First-principles data

[DFT-PBEsol] BiMnO3 in No. 15 (remark: the same as without the splitting, since it is a metal in PBEsol): highest phonon at Γ with LO-TO splitting = 527 cm⁻¹